First-principles data

Crystal  Symmetry  Functional  Remark  Result
Zn₂WTi₅  I4/mmm, no. 139  r2SCAN+SOC  -  volume of the conventional unit cell 255.4 Å³; number of formula units Z 2
zinc-blende InP  F-43m  DFT-r2SCAN  -  cell volume 206.1 Å³; number of atoms in the cell 8; volume per atom 25.76 Å³
NaFr₂SbCl₆  Fm3̄m, no. 225  HSEsol  -  volume of the conventional unit cell 1248 Å³; number of formula units Z 4; volume per atom 31.20 Å³
Ca2NbNi3Sb3  Imm2  DFT-PBE  -  unit cell volume 371.2 Å³; number of formula units Z 2; volume per atom 20.62 Å³
MnMoP  Pnma, no. 62  DFT-r2SCAN  -  unit cell volume 153.6 Å³; number of atoms in the cell 12
Bi₂Sn₂Sr  R3̄m, no. 166  DFT-r2SCAN  -  unit cell volume (hexagonal axes, Z = 3) 517.6 Å³; volume per atom 34.51 Å³
Cs2ScO6Cl  Fm-3m  MACE-MPA-0 (machine-learned potential)  -  volume of the conventional unit cell (Z = 4) 620.5 Å³
OsSbTe  P2₁/c, no. 14  r2SCAN+rVV10  -  unit cell volume (12 atoms) 267.7 Å³
Au₂LiNaSe₂  P4mm, no. 99  WC  -  unit-cell volume 120.9 Å³; number of formula units Z 1; volume per atom 20.16 Å³
Ga3In2As4Sb  R3m  DFT (LDA)  -  volume of the conventional unit cell (hexagonal axes, 30 atoms) 765.3 Å³
ordered Sn₀.₂₅Si₀.₇₅  C2, no. 5  DFT-r2SCAN  -  volume of the unit cell (160 atoms) 3962 Å³
Ba2TiSnO6  Fm-3m  optB88-vdW  -  unit cell volume (Z = 4) 558.0 Å³
AlRh₅  P4/mmm, no. 123  DFT-PBEsol  -  unit cell volume (6 atoms) 80.62 Å³
HfPdNiGa  F-43m  DFT-PBEsol  -  unit cell volume 237.2 Å³; number of atoms in the cell 16; volume per atom 14.82 Å³
Al₂Ru₇  P3̄m1, no. 164  DFT-PBEsol  -  volume of the unit cell (Z = 1) 122.1 Å³
Na3PbSb3Te7  R3  r2SCAN+rVV10  -  cell volume V (hexagonal axes, Z = 3) 1324 Å³
AgAlS2  Pna21  r2SCAN+D4  -  unit cell volume 336.7 Å³; number of atoms in the cell 16
Ni₂CoMnTe₈  C2/m, no. 12  r2SCAN+rVV10  not the ground state  unit cell volume (24 atoms) 567.6 Å³; volume per atom 23.65 Å³
germanium diselenide  P6₃mc, no. 186  optPBE-vdW  -  cell volume V (Z = 2) 144.9 Å³
PtHf  Pmma, no. 51  PET-OMat-S (machine-learned potential)  -  cell volume V (4 atoms) 73.41 Å³; volume per atom 18.35 Å³
alpha-SnO  P4/nmm  r2SCAN+rVV10  -  cell volume V 68.72 Å³; number of atoms in the cell 4
BaIrNiZn  R3m  MACE-MPA-0 (machine-learned potential)  -  volume of the conventional unit cell (hexagonal axes, 12 atoms) 269.9 Å³
ordered Ga₀.₇₅Al₁.₂₅O₃  R3, no. 146  DFT-r2SCAN  -  unit cell volume (hexagonal axes, 60 atoms) 534.6 Å³
LaSeO₃F  P1̄, no. 2  DFT-HSE06  -  unit-cell volume 235.5 Å³; number of atoms in the cell 12; volume per atom 19.62 Å³
LiBaSrCuO4  Pmmm  r2SCAN+rVV10  -  unit cell volume (Z = 1) 112.0 Å³; volume per atom 14.00 Å³
Zn₂MgO₃  Imm2, no. 44  SevenNet-0 (machine-learned potential)  -  volume of the conventional unit cell (12 atoms) 148.6 Å³; volume per atom 12.38 Å³
CoPtNi₂  P4/mmm, no. 123  DFT-HSE06  doubtful: the cell isn't fully relaxed  volume of the conventional unit cell (4 atoms) 50.72 Å³; volume per atom 12.68 Å³
Fe₃TiP₆O₂₄  R3, no. 146  r2SCAN+U  -  unit cell volume (hexagonal axes) 1411 Å³; number of formula units Z 3; volume per atom 13.83 Å³
AuSrSb  P6̄m2, no. 187  DFT-PBE  -  unit cell volume 87.96 Å³; number of atoms in the cell 3
CoAsS₃  C2/m, no. 12  rev-vdW-DF2  -  volume of the unit cell (Z = 4) 364.4 Å³
HfMgP₂  R3̄m, no. 166  MS-B86bl  -  unit cell volume (hexagonal axes, 12 atoms) 225.6 Å³; volume per atom 18.80 Å³
BaAl2HfO6  I-42m  MACE-MPA-0+D3(BJ) (machine-learned potential)  -  volume of the conventional unit cell (Z = 2) 217.6 Å³